DFT results

r2SCAN+rVV10 with HSE06 band edges predicts that Al on Zr's site in ZrSnS3 in Pnma (in the growth that favours it most) has a defect formation energy with E_F halfway between the VBM and CBM of 0.52 eV. DFT (r2SCAN) gives KAlF2Cl2 in P4/mmm a computed minimum vertical band gap of 6.196 eV. r2SCAN+rVV10 predicts that amorphous Si56Mg35K9 oxide (remark: a learned potential made the glass) has a volumetric mass density of 2.513 g cm⁻³, an elastic modulus of 69.309 GPa, a mean cationic coordination number ⟨CN⟩ of 4.542, a mean nearest-neighbour bond distance of 1.955 angstrom and an energy of formation ΔE_f of -2.936 eV atom⁻¹. DFT (r2SCAN) predicts that BaNi4F12 in Im-3 has a bulk elastic modulus of 48 GPa. DFT (r2SCAN) gives TmPt2Si in No. 62 a density of states at the Fermi level of 0.34 per eV per atom. DFT (r2SCAN) predicts that Sc3S in No. 63 has a formation energy of -0.99 eV atom⁻¹. BEEF-vdW predicts that TaMoTe4 in No. 38 has a D(E) averaged from about 0.2 eV below to about 0.2 eV above E_F of 0.651 states/eV per atom. DFT (r2SCAN) predicts that RbCr3S5 in No. 12 (at 600 K) has a lattice thermal conductivity (k_L) of 2.9 W m⁻¹ K⁻¹, a κ_L (isotopically pure) of 2.9 W m⁻¹ K⁻¹, a κ_L at 100 nm grain size of 2.4 W m⁻¹ K⁻¹, a lattice thermal diffusivity α_L of 1.4 mm²/s, a ρc_v of 2.05 MJ/(m³ K) and a specific-heat-weighted anharmonic phonon linewidth in percent of frequency of 1.9.